Calculated properties

- AsCaCu (space group P6₃/mmc, hexagonal): r2SCAN meta-GGA unit-cell volume (Z = 2) 119.0 Å³
- Mg₄ScY₃ (space group P4/mmm, tetragonal): r2SCAN meta-GGA volume of the unit cell (8 atoms) 213.0 Å³
- MoNa₃Nb₃O₁₂ (space group R3̄, rhombohedral): r2SCAN meta-GGA unit-cell volume (hexagonal axes, 114 atoms) 1557 Å³
- La₂Ni₁₁Sn₆ (space group R3̄m, rhombohedral): r2SCAN meta-GGA unit-cell volume (hexagonal axes, 57 atoms) 928.5 Å³
- Ga₄Pt (space group Ccce, orthorhombic): r2SCAN meta-GGA (remark: doubtful) unit-cell volume (Z = 4) 365.8 Å³, volume per atom 18.29 Å³
- NiAgAu2 (space group P4/mmm): r2SCAN meta-GGA volume of the conventional unit cell (4 atoms) 62.72 Å³
- cubic BaO₃Zr (space group Pm3̄m, cubic): DFT (PBEsol) cell volume V (Z = 1) 73.01 Å³
- Mo₂NbS₃Se₃ (space group P3m1, trigonal): GFN1-xTB (tight binding) (remark: doubtful: it relaxed to a cell whose proportions differ from the given one's by over 8%) unit cell volume 161.1 Å³, number of atoms in the cell 9, volume per atom 17.90 Å³
- AlGa₃N₂P₂ (space group Cmm2, orthorhombic): MACE-MPA-0 (machine-learned potential) unit cell volume 251.4 Å³, number of formula units Z 2
- Pb3Eu2Te5 (space group I4/mmm): r2SCAN+rVV10 unit-cell volume (20 atoms) 689.8 Å³
- Ca2AgBiTe4 (space group P2/m): SCAN cell volume V (Z = 1) 250.3 Å³, volume per atom 31.29 Å³
- AuYZn₄ (space group P6/mmm, hexagonal): DFT (PBE) unit-cell volume 106.8 Å³, number of atoms in the cell 6
- BiO₆Ra₂Y (space group C2/m, monoclinic): r2SCAN meta-GGA (remark: doubtful) unit-cell volume 327.5 Å³, number of formula units Z 2
- SnSi6C2Ge5 (space group R3m): r2SCAN meta-GGA unit cell volume (hexagonal axes) 794.3 Å³, number of atoms in the cell 42
- In₃SSeTe (space group P3m1, trigonal): r2SCAN meta-GGA unit cell volume (6 atoms) 158.5 Å³
- AuAlS2 (space group Ibam): r2SCAN+D3(BJ) volume of the conventional unit cell 339.6 Å³, number of formula units Z 4
- Cd₂SSe (space group P4̄m2, tetragonal): r2SCAN meta-GGA cell volume V 108.5 Å³, number of formula units Z 1
- Hf₃LaN₄ (space group R3̄m, rhombohedral): r2SCAN meta-GGA unit-cell volume (hexagonal axes, 24 atoms) 309.6 Å³
- BNaO₆Si₂ (space group I4̄, tetragonal): r2SCAN meta-GGA unit cell volume (Z = 4) 468.8 Å³
- Br₆Na₂SbTl (space group R3, rhombohedral): r2SCAN+rVV10 cell volume V (hexagonal axes, 30 atoms) 973.5 Å³
- B₃Mo₃Ni (space group Cmcm, orthorhombic): r2SCAN+rVV10 volume of the unit cell (Z = 4) 285.3 Å³
- CuGa₂Ni₃ (space group P4/mmm, tetragonal): r2SCAN meta-GGA volume of the unit cell (Z = 1) 69.36 Å³
- As₂LaRh (space group Cmcm, orthorhombic): r2SCAN meta-GGA conventional cell volume (Z = 4) 333.8 Å³
- AgCl₄Se (space group C2/c, monoclinic): r2SCAN+rVV10 cell volume (Z = 4) 601.2 Å³
- 2-MnP₄ (space group P1̄, triclinic): r2SCAN meta-GGA unit cell volume 145.0 Å³, number of atoms in the cell 10, volume per atom 14.50 Å³
- CsO₆Se₂Y (space group Pa3̄, cubic): r2SCAN meta-GGA cell volume V (40 atoms) 694.8 Å³, volume per atom 17.37 Å³
- F₆MgRb₂Zn (space group Fm3̄m, cubic): r2SCAN meta-GGA unit cell volume (40 atoms) 544.4 Å³
- PbF2 (space group Fm-3m): HSE06 hybrid DFT cell volume (12 atoms) 211.0 Å³
- Ga₄HfTiZr₄ (space group P4/m, tetragonal): DFT (PBEsol) cell volume 187.7 Å³, number of atoms in the cell 10
- GaC3NH12 (space group R3m): r2SCAN+rVV10 unit-cell volume (hexagonal axes, 51 atoms) 465.6 Å³
- Al₂HfO₆Sr (space group I4̄2m, tetragonal): DFT (PBEsol) unit cell volume 201.2 Å³, number of atoms in the cell 20
- O₂Si (space group Cc, monoclinic): PET-OMat-S (machine-learned potential) unit cell volume (24 atoms) 376.7 Å³